DFT results

With r2SCAN, we obtain for ScRhCuZn in F4̄3m an interband ε2 (3 eV) of 13 and an interband ε2 (5 eV) of 10. Calculations on SnGeS₄ in I4̄ with r2SCAN yield a shear modulus of 12 GPa and a Young's modulus of 29 GPa. With r2SCAN, we obtain for Cu₁₂AuGa₃ in P4/mmm a volume of 12.4 Å³ per atom. With r²SCAN+rVV10, we obtain for Ba₃GaBi in C2/m a volume of 41.8 Å³ per atom. With r2SCAN, we obtain for InRuO4 in P21/c (at 300 K) a median free path (heat carriers) of 58 nm, a median speed (heat carriers) of 3.3 km/s and a median lifetime (heat carriers) of 15 ps. With r2SCAN, we obtain for Y5Pt2Bi in I4/mcm an energy of formation of -1.02 eV per atom. Calculations on NH₄NaMnP₂O₇·3H₂O in Cc with r²SCAN+U yield an energy above hull of 0.0 meV/atom and a density of 2.43 g/cm³. Calculations on V₄Ru₅Zn in R3̄m with r2SCAN (remark: the magnetic order is undecided) yield a largest atomic moment of 0.48 μB, a magnetisation of 0.10 T, a size of the spin polarisation at Fermi level of 52 % and a lead of parallel spins over the best other order of 4 meV per magnetic atom. Calculations on zircon-type BiVO₄ (+2.25% uniaxial strain along [001], other dimensions held) with HSEsol yield a computed band gap of 3.86 eV. Calculations on an Al dopant on a Sb site in SnSb₃ in R3̄m (1 in 24) with MACE-MPA-0 (machine-learned potential) yield a substitution energy of 0.49 eV. With r²SCAN+U, we obtain for a neutral Ni monovacancy in Ni(VO)₂(PO₄)₂·4H₂O in I4/m (Ni-rich) a change of net moment of -4 μB. With PET-MAD-S 1.6+D3(BJ) (machine-learned potential), we obtain for Se₂Br in C2/m (on the lattice of Se2Cl) a lowest optical phonon at the zone centre (negative if imaginary) of 44.96 cm⁻¹.